DFT results

| compound | symmetry | functional | result |
|---|---|---|---|
| MnThI6 | R-3 | r2SCAN+U | conventional cell volume (hexagonal axes, Z = 3) 1000 Å³ |
| ilmenite CdTiO3 | R-3 | r2SCAN+U+rVV10 | unit cell volume (hexagonal axes, Z = 6) 352.2 Å³ |
| In$_{2}$Al$_{2}$PSb$_{3}$ | Cm | r²SCAN | cell volume V (16 atoms) 475.5 Å³ |
| LiHO | Pmc2$_{1}$ | PBE | volume of the unit cell (Z = 4) 95.17 Å³ |
| SrCaW$_{2}$O$_{8}$ | I$\bar{4}$ | r²SCAN | conventional cell volume (24 atoms) 332.1 Å³ |
| GaAl$_{3}$BN$_{5}$ | Cm | HSE06 | volume of the conventional unit cell (Z = 2) 191.4 Å³ |
| In(OH)$_{3}$ | R3c | r²SCAN | cell volume (hexagonal axes, 42 atoms) 389.8 Å³ |
| KSnFBr2 | P21/m | PET-MAD-S 1.6+D3(BJ) (machine-learned potential) | volume of the unit cell 269.0 Å³; number of formula units Z 2; volume per atom 26.90 Å³ |